First-principles data

compound & space group & case & functional & remark & result & experiment \\
\hline
Sn2VSe4Te2 & P3m1 & - & TM & - & calculated band gap 0.00 eV & - \\
La4RhPt2 & C2/m & - & DFT-r2SCAN & - & elastic constant (C46) -3.0 GPa & - \\
MnHfCl6 & R-3 & - & DFT-HSE06 & - & calculated band gap 4.51 eV & - \\
Cs2NaSbCl6 double perovskite & Fm-3m & (331) surface & r²SCAN+rVV10 & perhaps lowered by a distortion & surface energy 0.32 J/m² & - \\
Ni6ZnGa & P4/mmm & - & DFT-r2SCAN & metallic, and in good metals electrons carry most of the heat & bulk over shear modulus 2.38; longitudinal sound speed 5.81 km/s; transverse sound speed 3.01 km/s; mean sound speed 3.37 km/s; Debye temperature 451 K; minimum lattice thermal conductivity 1.3 W/(m K) & - \\
CaB4S7 & Pmn21 & Ca vacancy, in the growth that favours it most & r²SCAN with HSE06 band edges & - & formation energy with Fermi level in mid gap 0.24 eV & - \\
Ti2Fe3P & P63/mmc & - & DFT-r2SCAN & - & formation energy -0.55 eV per atom & - \\
CuAlTe2 & Pm & external pressure of 0.5 GPa & HSE06+D3 & doubtful & calculated smallest direct gap 1.411 eV & CuAlTe2 (I-42d) at ambient pressure: band gap 2.06 eV (approximate) \\